First-principles data

Within DFT-r2SCAN, NbMnFeSi [F-43m] is found to have an electron density-of-states effective mass of 0.63 m0, an electron effective density of states (Nc) at 300 K of 1.2e+19 per cm³, an energy difference between the first and second conduction bands of 0.70 eV, a hole effective mass of 0.89 m0, a hole density-of-states effective mass of 1.8 m0 and a valence band effective density of states N_v at 300 K of 6.1e+19 per cm³.
Within r2SCAN+rVV10, RhTe6Br3 [R-3c] is found to have an electron density-of-states effective mass of 1.2 m0, an electron effective density of states (Nc) at 300 K of 3.1e+19 per cm³, an energy difference between the first and second conduction bands of 0.00 eV, a hole effective mass of 0.92 m0, a hole density-of-states effective mass of 1.5 m0 and a valence band effective density of states N_v at 300 K of 4.4e+19 per cm³.
Within r2SCAN+rVV10, monoclinic CeRb2Se4Tb [P2/m] is found to have an electron density-of-states effective mass of 1.2 m0, an electron effective density of states (Nc) at 300 K of 3.3e+19 per cm³, an energy separation to the next conduction band of the same spin of 0.00 eV, an energy separation to the opposite-spin conduction band minimum of 0.07 eV, a hole density-of-states effective mass of 16 m0 and a valence band effective density of states N_v at 300 K of 1.5e+21 per cm³.
Within DFT-r2SCAN, cubic F6NpZn [Fm-3m] is found to have an electron density-of-states effective mass of 22 m0, an electron effective density of states (Nc) at 300 K of 2.6e+21 per cm³, an energy separation to the next conduction band of the same spin of 0.00 eV, an energy separation to the opposite-spin conduction band minimum of 0.25 eV, a hole density-of-states effective mass of 36 m0 and a valence band effective density of states N_v at 300 K of 5.3e+21 per cm³.
Within DFT-r2SCAN, monoclinic MnNa2Se3 [C2/m] is found to have an electron density-of-states effective mass of 3.4 m0, an electron effective density of states (Nc) at 300 K of 1.6e+20 per cm³, an energy separation to the next conduction band of the same spin of 0.19 eV, a hole effective mass of 1.0 m0, a hole density-of-states effective mass of 1.9 m0 and a valence band effective density of states N_v at 300 K of 6.4e+19 per cm³.
Within DFT-r2SCAN, Ho2CrS4 [Pca21] is found to have an electron density-of-states effective mass of 0.73 m0, an electron effective density of states (Nc) at 300 K of 1.6e+19 per cm³, an energy separation to the next conduction band of the same spin of 0.16 eV, a hole effective mass of 2.6 m0, a hole density-of-states effective mass of 2.7 m0 and a valence band effective density of states N_v at 300 K of 1.1e+20 per cm³.
monoclinic Pb2Se6Tl2U [C2/m] was studied in r2SCAN+rVV10, where its electron density-of-states effective mass equals 32 m0, its electron effective density of states (Nc) at 300 K equals 4.5e+21 per cm³, its energy difference between the first and second conduction bands equals 0.24 eV, its hole effective mass equals 1.6 m0, its hole density-of-states effective mass equals 5.5 m0 and its valence band effective density of states N_v at 300 K equals 3.2e+20 per cm³.
Within r2SCAN+rVV10, monoclinic K2Sc2Se6Zr [C2/m] is found to have an electron density-of-states effective mass of 2.1 m0, an electron effective density of states (Nc) at 300 K of 7.5e+19 per cm³, an energy difference between the first and second conduction bands of 0.23 eV, a hole effective mass of 0.54 m0, a hole density-of-states effective mass of 1.5 m0 and a valence band effective density of states N_v at 300 K of 4.5e+19 per cm³.
Within DFT-r2SCAN, cubic CuSc5Se8 [F-43m] is found to have an electron density-of-states effective mass of 0.88 m0, an electron effective density of states (Nc) at 300 K of 2.1e+19 per cm³, an energy difference between the first and second conduction bands of 0.04 eV, a hole effective mass of 1.7 m0, a hole density-of-states effective mass of 4.2 m0 and a valence band effective density of states N_v at 300 K of 2.2e+20 per cm³.
rhombohedral O5Sc2Zn2 [R3m] was studied in DFT-r2SCAN, where its electron density-of-states effective mass equals 2.5 m0, its electron effective density of states (Nc) at 300 K equals 1e+20 per cm³, its energy difference between the first and second conduction bands equals 1.20 eV, its hole effective mass equals 2.1 m0, its hole density-of-states effective mass equals 4.3 m0 and its valence band effective density of states N_v at 300 K equals 2.2e+20 per cm³.
Cs3Cr2O8H [C2/c] was studied in DFT-r2SCAN, where its electron density-of-states effective mass equals 10 m0, its electron effective density of states (Nc) at 300 K equals 8e+20 per cm³, its energy difference between the first and second conduction bands equals 0.00 eV, its hole effective mass equals 17 m0, its hole density-of-states effective mass equals 20 m0 and its valence band effective density of states N_v at 300 K equals 2.2e+21 per cm³.
monoclinic Cl2CoO6Se2Sr2 [P21/c] was studied in r2SCAN+U, where its electron density-of-states effective mass equals 21 m0, its electron effective density of states (Nc) at 300 K equals 2.5e+21 per cm³, its energy separation to the next conduction band of the same spin equals 0.00 eV, its hole effective mass equals 9.4 m0, its hole density-of-states effective mass equals 11 m0 and its valence band effective density of states N_v at 300 K equals 8.7e+20 per cm³.
Within r2SCAN+rVV10, orthorhombic BaCl8In2Th [Pmmm] is found to have an electron density-of-states effective mass of 9.7 m0, an electron effective density of states (Nc) at 300 K of 7.6e+20 per cm³, an energy difference between the first and second conduction bands of 0.08 eV, a hole effective mass of 1.4 m0, a hole density-of-states effective mass of 1.5 m0 and a valence band effective density of states N_v at 300 K of 4.4e+19 per cm³.
monoclinic Ag2Bi2S6U [C2/m] was studied in r2SCAN+rVV10, where its electron density-of-states effective mass equals 1.9 m0, its electron effective density of states (Nc) at 300 K equals 6.5e+19 per cm³, its energy separation to the next conduction band of the same spin equals 0.10 eV, its hole effective mass equals 9.7 m0, its hole density-of-states effective mass equals 10 m0 and its valence band effective density of states N_v at 300 K equals 8.2e+20 per cm³.
trigonal Cs2F6Pu [P-3m1] was studied in DFT-r2SCAN, where its electron density-of-states effective mass equals 26 m0, its electron effective density of states (Nc) at 300 K equals 3.3e+21 per cm³, its energy separation to the next conduction band of the same spin equals 0.20 eV, its energy separation to the opposite-spin conduction band minimum equals 0.95 eV, its hole density-of-states effective mass equals 27 m0 and its valence band effective density of states N_v at 300 K equals 3.5e+21 per cm³.
Within r2SCAN+rVV10, C30H34O2 [P-1] is found to have an electron density-of-states effective mass of 12 m0, an electron effective density of states (Nc) at 300 K of 1e+21 per cm³, an energy difference between the first and second conduction bands of 0.18 eV, a hole effective mass of 18 m0, a hole density-of-states effective mass of 15 m0 and a valence band effective density of states N_v at 300 K of 1.4e+21 per cm³.
monoclinic BaCd2Cs2S4 [C2/m] was studied in r2SCAN+rVV10, where its electron density-of-states effective mass equals 0.32 m0, its electron effective density of states (Nc) at 300 K equals 4.6e+18 per cm³, its energy difference between the first and second conduction bands equals 0.81 eV, its hole effective mass equals 1.9 m0, its hole density-of-states effective mass equals 5.5 m0 and its valence band effective density of states N_v at 300 K equals 3.2e+20 per cm³.
Within r2SCAN+rVV10, rhombohedral cadmium sulphide [R3m] is found to have an electron density-of-states effective mass of 0.16 m0, an electron effective density of states (Nc) at 300 K of 1.6e+18 per cm³, an energy difference between the first and second conduction bands of 1.59 eV, a hole effective mass of 1.2 m0, a hole density-of-states effective mass of 2.0 m0 and a valence band effective density of states N_v at 300 K of 6.9e+19 per cm³. As measured, CdS (phase not stated) has a hole mass of 0.8 m_e (weighted average).
monoclinic AuGeO6Te [C2/c] was studied in DFT-r2SCAN, where its electron density-of-states effective mass equals 3.7 m0, its electron effective density of states (Nc) at 300 K equals 1.8e+20 per cm³, its energy separation to the next conduction band of the same spin equals 0.00 eV, its hole effective mass equals 1.9 m0, its hole density-of-states effective mass equals 2.8 m0 and its valence band effective density of states N_v at 300 K equals 1.2e+20 per cm³.
monoclinic C8H4Br6 [P21/c] was studied in r2SCAN+rVV10, where its electron density-of-states effective mass equals 2.2 m0, its electron effective density of states (Nc) at 300 K equals 8.3e+19 per cm³, its energy difference between the first and second conduction bands equals 0.07 eV, its hole effective mass equals 2.4 m0, its hole density-of-states effective mass equals 3.8 m0 and its valence band effective density of states N_v at 300 K equals 1.9e+20 per cm³.
cubic F6LiPuRb2 [Fm-3m] was studied in DFT-r2SCAN, where its electron density-of-states effective mass equals 26 m0, its electron effective density of states (Nc) at 300 K equals 3.3e+21 per cm³, its energy separation to the next conduction band of the same spin equals 0.00 eV, its energy separation to the opposite-spin conduction band minimum equals 1.25 eV, its hole density-of-states effective mass equals 35 m0 and its valence band effective density of states N_v at 300 K equals 5.2e+21 per cm³.
Ca3Ge2P4 [P21/c] was studied in DFT-r2SCAN, where its electron density-of-states effective mass equals 1.2 m0, its electron effective density of states (Nc) at 300 K equals 3.5e+19 per cm³, its energy difference between the first and second conduction bands equals 0.00 eV, its hole effective mass equals 0.68 m0, its hole density-of-states effective mass equals 0.73 m0 and its valence band effective density of states N_v at 300 K equals 1.6e+19 per cm³.
monoclinic O6SYb2 [C2/c] was studied in DFT-r2SCAN, where its electron density-of-states effective mass equals 9.7 m0, its electron effective density of states (Nc) at 300 K equals 7.5e+20 per cm³, its energy separation to the next conduction band of the same spin equals 0.00 eV, its hole effective mass equals 3.3 m0, its hole density-of-states effective mass equals 3.8 m0 and its valence band effective density of states N_v at 300 K equals 1.9e+20 per cm³.
CsErNb6Br18 [P-31c] was studied in r2SCAN+rVV10, where its electron density-of-states effective mass equals 9.7 m0, its electron effective density of states (Nc) at 300 K equals 7.5e+20 per cm³, its energy difference between the first and second conduction bands equals 0.00 eV, its hole effective mass equals 2.1 m0, its hole density-of-states effective mass equals 3.8 m0 and its valence band effective density of states N_v at 300 K equals 1.9e+20 per cm³.